First-principles data

Formula	Symmetry	Case	Method	Remark	Result
cubic PtRhSi	F-43m, no. 216	-	HSEsol	-	density of states within about 0.2 eV of the Fermi energy 0.255 states/eV per atom; ⟨v_F⟩ 11.34 10⁵ m/s
orthorhombic ordered RbCuS0.5Te0.5	Amm2, no. 38	uniaxial strain ε = +3% along [010]	DFT-HSE06	-	theoretical min. direct gap 2.561 eV
tetragonal Cu2ZnSnS4(100) on top of orthorhombic NaMgF3(010)	-	-	r2SCAN+rVV10	-	interfacial work of separation 0.30 J/m^2; shortest film–substrate distance 2.70 Å; interface dipole Δ -0.08 eV
rhombohedral Rb3Sm3US8	R-3m, no. 166	-	r2SCAN+rVV10	-	average volume per atom 29.9 Å^3/atom
C15 HfNi2	-	(110) surface, top layer HfNi, then Ni	DFT-r2SCAN	-	vacuum work function 3.59 eV
Mg2AgAlSe4	I-42m	-	DFT-r2SCAN	-	θ_D from the mean sound velocity 237.4 K
trigonal ordered In0.5Sc1.5NAs	P3m1, no. 156	-	DFT-HSE06	without LO-TO splitting	highest phonon wavenumber at q = 0 (without LO–TO splitting) 648 1/cm
trigonal RaMgPH	P3m1, no. 156	-	DFT-HSE06	-	lowest q = 0 optical phonon frequency ν_opt (minus sign if imaginary) 119.4 1/cm
orthorhombic Ta6Rh5Pt	Immm, no. 71	-	DFT-r2SCAN	-	optical reflectivity R at 450 nm 57 %; optical reflectivity R at 550 nm 59 %; optical reflectivity R at 633 nm 54 %; optical reflectivity R at 650 nm 53 %
monoclinic lithium metahafnate	C2/c, no. 15	F_O, 8f site, fractional coordinates 0.23, 0.42, 0.51	r2SCAN with HSE06 band edges	further charges may be stable	(1+/0) thermodynamic transition level above the valence band edge 5.34 eV; (1+/0) thermodynamic transition level below the conduction band edge 0.68 eV
tetragonal Nb4AlSn	I422, no. 97	-	DFT-PBEsol	-	formation energy per atom -0.05 eV/atom
orthorhombic BeVS3	Cmc21, no. 36	-	DFT-r2SCAN	-	theoretical E_g 0.87 eV